{"formula": "In5TiZr4", "sg": "#123", "xc": "r2SCAN meta-GGA", "nearest neighbours (Ti–In) [Å]": 3.03, "nearest neighbours (In–In) [Å]": 3.11, "nearest neighbours (Zr–Zr) [Å]": 3.11}
{"formula": "PdV6Sb", "sg": "#200", "xc": "r2SCAN meta-GGA", "nearest neighbours (V–V) [Å]": 2.40, "nearest neighbours (V–Pd) [Å]": 2.73, "nearest neighbours (V–Sb) [Å]": 2.75}
{"formula": "Al16Fe3Sc4", "sg": "#123", "xc": "r2SCAN meta-GGA", "nearest neighbours (Fe–Al) [Å]": 2.31, "nearest neighbours (Al–Al) [Å]": 2.63, "nearest neighbours (Sc–Al) [Å]": 2.93}
{"formula": "C12H15CuN3O5", "sg": "#2", "xc": "r²SCAN+rVV10", "nearest neighbours (N–H) [Å]": 1.01, "nearest neighbours (H–C) [Å]": 1.08, "nearest neighbours (N–C) [Å]": 1.15, "nearest neighbours (C–O) [Å]": 1.24, "nearest neighbours (C–C) [Å]": 1.39, "nearest neighbours (Cu–O) [Å]": 1.96}
{"formula": "InRh2Sc", "sg": "#225", "xc": "r2SCAN meta-GGA", "nearest neighbours (Rh–In) [Å]": 2.77, "nearest neighbours (Sc–Rh) [Å]": 2.77}
{"formula": "CoSrSbO5", "sg": "#15", "xc": "r²SCAN+U", "nearest neighbours (Co–O) [Å]": 1.86, "nearest neighbours (Sb–O) [Å]": 1.96, "nearest neighbours (Sr–O) [Å]": 2.46}
{"formula": "Fr2SiB4O9", "sg": "#5", "xc": "r2SCAN meta-GGA", "nearest neighbours (B–O) [Å]": 1.36, "nearest neighbours (Si–O) [Å]": 1.61, "nearest neighbours (Fr–O) [Å]": 3.11}
{"formula": "C3H9Cl3MnN2O2", "sg": "#29", "xc": "r²SCAN+U+rVV10", "nearest neighbours (H–O) [Å]": 0.98, "nearest neighbours (N–H) [Å]": 1.02, "nearest neighbours (H–C) [Å]": 1.08, "nearest neighbours (H–Cl) [Å]": 2.13, "nearest neighbours (Mn–O) [Å]": 2.19}
{"formula": "SrMg3Pt2", "sg": "C2/m", "xc": "r2SCAN meta-GGA", "nearest neighbours (Mg–Pt) [Å]": 2.62, "nearest neighbours (Pt–Pt) [Å]": 2.63, "nearest neighbours (Sr–Pt) [Å]": 3.30}
{"formula": "Fe2WV", "sg": "#123", "xc": "r2SCAN meta-GGA", "nearest neighbours (V–Fe) [Å]": 2.53, "nearest neighbours (W–Fe) [Å]": 2.63}
{"formula": "Sc6InS3", "sg": "P21/m", "xc": "r2SCAN meta-GGA", "nearest neighbours (Sc–S) [Å]": 2.49, "nearest neighbours (Sc–In) [Å]": 2.97}
{"formula": "Rb2GeVF6", "sg": "#225", "xc": "r²SCAN+U", "nearest neighbours (V–F) [Å]": 2.09, "nearest neighbours (Ge–F) [Å]": 2.22, "nearest neighbours (Rb–F) [Å]": 3.05}